formula & symmetry & theory & result \\
\hline
trigonal Rb$_{3}$Li$_{2}$TiF$_{9}$ & #164 & r2SCAN meta-GGA & EFG tensor eigenvalue V$_{zz}$ for Li 0.24 ×10²¹ V/m²; EFG asymmetry parameter η at the Li site 0.00; magnitude of e²qQ/h at the Li site 0.229 MHz; position of the highest-frequency peak in the lithium NQR spectrum 0.114 MHz; EFG tensor eigenvalue V$_{zz}$ for Ti 0.135 ×10²¹ V/m²; EFG asymmetry parameter η at the Ti site 0.00 \\
Y2ScRu2 & Immm & r2SCAN meta-GGA & EFG tensor eigenvalue V$_{zz}$ for Ru -7.56 ×10²¹ V/m²; EFG asymmetry parameter η at the Ru site 0.64; magnitude of e²qQ/h at the Ru site 84.1 MHz; position of the highest-frequency peak in the ruthenium NQR spectrum 23.6 MHz \\
orthorhombic C2A & #69 & r2SCAN meta-GGA & EFG tensor eigenvalue V$_{zz}$ for Ca -2.41 ×10²¹ V/m²; EFG asymmetry parameter η at the Ca site 0.38; magnitude of e²qQ/h at the Ca site 2.38 MHz; position of the highest-frequency peak in the calcium NQR spectrum 0.503 MHz \\
rhombohedral CaAgTi(PO$_{4}$)$_{3}$ & #161 & r2SCAN meta-GGA & EFG tensor eigenvalue V$_{zz}$ for Ti -0.68 ×10²¹ V/m²; EFG asymmetry parameter η at the Ti site 0.00; magnitude of e²qQ/h at the Ti site 4.09 MHz; position of the highest-frequency peak in the titanium NQR spectrum 0.876 MHz; EFG tensor eigenvalue V$_{zz}$ for P 1.70 ×10²¹ V/m²; EFG asymmetry parameter η at the P site 0.52 \\
orthorhombic ScPTe & #62 & r2SCAN meta-GGA & EFG tensor eigenvalue V$_{zz}$ for Sc -0.51 ×10²¹ V/m²; EFG asymmetry parameter η at the Sc site 0.64; magnitude of e²qQ/h at the Sc site 2.70 MHz; position of the highest-frequency peak in the scandium NQR spectrum 0.553 MHz; EFG tensor eigenvalue V$_{zz}$ for P -10.4 ×10²¹ V/m²; EFG asymmetry parameter η at the P site 0.54 \\
rhombohedral Rb$_{8}$AuI$_{4}$Cl$_{3}$ & #166 & r²SCAN+rVV10 & EFG tensor eigenvalue V$_{zz}$ for Cl -0.80 ×10²¹ V/m²; EFG asymmetry parameter η at the Cl site 0.41; magnitude of e²qQ/h at the Cl site 1.58 MHz; position of the highest-frequency peak in the chlorine NQR spectrum 0.813 MHz \\
monoclinic BaFe(AsO$_{4}$)$_{2}$ & #12 & r²SCAN+U & EFG tensor eigenvalue V$_{zz}$ for Ba -15.8 ×10²¹ V/m²; EFG asymmetry parameter η at the Ba site 0.21; magnitude of e²qQ/h at the Ba site 90.0 MHz; position of the highest-frequency peak in the barium NQR spectrum 45.3 MHz; EFG tensor eigenvalue V$_{zz}$ for Fe 1.40 ×10²¹ V/m²; EFG asymmetry parameter η at the Fe site 0.11 \\
Hf4NSe5 & C2/m & r2SCAN meta-GGA & EFG tensor eigenvalue V$_{zz}$ for N -1.81 ×10²¹ V/m²; EFG asymmetry parameter η at the N site 0.37; magnitude of e²qQ/h at the N site 0.894 MHz; position of the highest-frequency peak in the nitrogen NQR spectrum 0.752 MHz \\
tetragonal MgAgIn & #107 & r2SCAN meta-GGA & EFG tensor eigenvalue V$_{zz}$ for Mg -0.78 ×10²¹ V/m²; EFG asymmetry parameter η at the Mg site 0.00; magnitude of e²qQ/h at the Mg site 3.74 MHz; position of the highest-frequency peak in the magnesium NQR spectrum 1.12 MHz; EFG tensor eigenvalue V$_{zz}$ for Ag -4.71 ×10²¹ V/m²; EFG asymmetry parameter η at the Ag site 0.00 \\
tetragonal CoFeRhSe$_{4}$ & #91 & r2SCAN meta-GGA & EFG tensor eigenvalue V$_{zz}$ for Rh -2.97 ×10²¹ V/m²; EFG asymmetry parameter η at the Rh site 0.00 \\
Dy2Ni2Sn & P4/mbm & r2SCAN meta-GGA & EFG tensor eigenvalue V$_{zz}$ for Ni 8.07 ×10²¹ V/m²; EFG asymmetry parameter η at the Ni site 0.25; magnitude of e²qQ/h at the Ni site 31.6 MHz; position of the highest-frequency peak in the nickel NQR spectrum 16.0 MHz; EFG tensor eigenvalue V$_{zz}$ for Sn 10.0 ×10²¹ V/m²; EFG asymmetry parameter η at the Sn site 0.00 \\
V5MoRu4 & P4/mmm & r2SCAN meta-GGA & EFG tensor eigenvalue V$_{zz}$ for Mo 6.54 ×10²¹ V/m²; EFG asymmetry parameter η at the Mo site 0.00; magnitude of e²qQ/h at the Mo site 3.48 MHz; position of the highest-frequency peak in the molybdenum NQR spectrum 1.04 MHz \\
monoclinic BaSb$_{2}$S$_{4}$ & #9 & r²SCAN+rVV10 & EFG tensor eigenvalue V$_{zz}$ for Ba 6.20 ×10²¹ V/m²; EFG asymmetry parameter η at the Ba site 0.31; magnitude of e²qQ/h at the Ba site 35.4 MHz; position of the highest-frequency peak in the barium NQR spectrum 18.0 MHz \\
orthorhombic HgPbP$_{14}$ & #62 & r2SCAN meta-GGA & EFG tensor eigenvalue V$_{zz}$ for Pb -36.9 ×10²¹ V/m² \\
tetragonal BaSrCa$_{2}$Zn & #123 & r2SCAN meta-GGA & EFG tensor eigenvalue V$_{zz}$ for Sr -7.84 ×10²¹ V/m²; EFG asymmetry parameter η at the Sr site 0.00; magnitude of e²qQ/h at the Sr site 57.8 MHz; position of the highest-frequency peak in the strontium NQR spectrum 9.64 MHz; EFG tensor eigenvalue V$_{zz}$ for Ca -3.65 ×10²¹ V/m² \\
tetragonal Sc$_{2}$HfRh$_{5}$Si$_{2}$ & #127 & r2SCAN meta-GGA & EFG tensor eigenvalue V$_{zz}$ for Sc 1.21 ×10²¹ V/m²; EFG asymmetry parameter η at the Sc site 0.98; magnitude of e²qQ/h at the Sc site 6.41 MHz; position of the highest-frequency peak in the scandium NQR spectrum 1.23 MHz; EFG tensor eigenvalue V$_{zz}$ for Hf -6.05 ×10²¹ V/m²; EFG asymmetry parameter η at the Hf site 0.00 \\
tetragonal Sr$_{2}$Ir$_{4}$ZnGa$_{3}$ & #115 & r2SCAN meta-GGA & EFG tensor eigenvalue V$_{zz}$ for Sr -0.24 ×10²¹ V/m²; magnitude of e²qQ/h at the Sr site 1.74 MHz; position of the highest-frequency peak in the strontium NQR spectrum 0.290 MHz; EFG tensor eigenvalue V$_{zz}$ for Zn 0.29 ×10²¹ V/m²; EFG asymmetry parameter η at the Zn site 0.00 \\
tetragonal Ba$_{2}$Pt$_{4}$AgZn$_{3}$ & #115 & r2SCAN meta-GGA & EFG tensor eigenvalue V$_{zz}$ for Ba 0.76 ×10²¹ V/m²; magnitude of e²qQ/h at the Ba site 4.33 MHz; position of the highest-frequency peak in the barium NQR spectrum 2.23 MHz; EFG asymmetry parameter η at the Ag site 0.00 \\
monoclinic RbWOBr$_{4}$ & #12 & r²SCAN+U+rVV10 & EFG tensor eigenvalue V$_{zz}$ for Rb 3.10 ×10²¹ V/m²; EFG asymmetry parameter η at the Rb site 1; magnitude of e²qQ/h at the Rb site 10.0 MHz; position of the highest-frequency peak in the rubidium NQR spectrum 5.78 MHz; EFG tensor eigenvalue V$_{zz}$ for W -29.2 ×10²¹ V/m²; EFG asymmetry parameter η at the W site 0.27 \\
Ba4Pd2Au & I-42d & r2SCAN meta-GGA & EFG tensor eigenvalue V$_{zz}$ for Ba -3.44 ×10²¹ V/m²; EFG asymmetry parameter η at the Ba site 0.11; magnitude of e²qQ/h at the Ba site 19.6 MHz; position of the highest-frequency peak in the barium NQR spectrum 9.83 MHz; EFG tensor eigenvalue V$_{zz}$ for Pd -5.44 ×10²¹ V/m²; EFG asymmetry parameter η at the Pd site 0.43 \\
orthorhombic TlGaGeTe$_{3}$ & #63 & r²SCAN+rVV10 & EFG tensor eigenvalue V$_{zz}$ for Tl 3.66 ×10²¹ V/m²; EFG asymmetry parameter η at the Tl site 0.10; EFG tensor eigenvalue V$_{zz}$ for Ga -4.15 ×10²¹ V/m²; EFG asymmetry parameter η at the Ga site 0.52; magnitude of e²qQ/h at the Ga site 17.2 MHz; position of the highest-frequency peak in the gallium NQR spectrum 8.95 MHz \\
triclinic C$_{17}$H$_{12}$ClNO$_{2}$ & #2 & r²SCAN+rVV10 & EFG tensor eigenvalue V$_{zz}$ for N 3.84 ×10²¹ V/m²; EFG asymmetry parameter η at the N site 0.93; magnitude of e²qQ/h at the N site 1.90 MHz; position of the highest-frequency peak in the nitrogen NQR spectrum 1.86 MHz; EFG tensor eigenvalue V$_{zz}$ for Cl 35.0 ×10²¹ V/m²; EFG asymmetry parameter η at the Cl site 0.07 \\
LaZn2 & Imma & r2SCAN meta-GGA & EFG tensor eigenvalue V$_{zz}$ for La 7.53 ×10²¹ V/m²; EFG asymmetry parameter η at the La site 0.02; magnitude of e²qQ/h at the La site 37.5 MHz; position of the highest-frequency peak in the lanthanum NQR spectrum 8.04 MHz; EFG tensor eigenvalue V$_{zz}$ for Zn 1.62 ×10²¹ V/m²; EFG asymmetry parameter η at the Zn site 0.38 \\
rhombohedral BaIn$_{2}$As$_{2}$O$_{7}$ & #155 & r2SCAN meta-GGA & EFG tensor eigenvalue V$_{zz}$ for Ba -4.17 ×10²¹ V/m²; EFG asymmetry parameter η at the Ba site 0.00; magnitude of e²qQ/h at the Ba site 23.8 MHz; position of the highest-frequency peak in the barium NQR spectrum 11.9 MHz; EFG tensor eigenvalue V$_{zz}$ for In -9.11 ×10²¹ V/m²; EFG asymmetry parameter η at the In site 0.00 \\